First-principles data

| Compound | Symmetry | Theory | Result |
|---|---|---|---|
| V8O | No. 139 | DFT-r2SCAN | rigidity modulus 83 GPa; modulus of elasticity 220 GPa |
| PdPt4Ag | No. 123 | DFT-r2SCAN | rigidity modulus 56.4 GPa; modulus of elasticity 156 GPa; Poisson's ratio σ 0.38; mass per unit volume 17.8 g cm⁻³; bulk modulus (K) 215 GPa |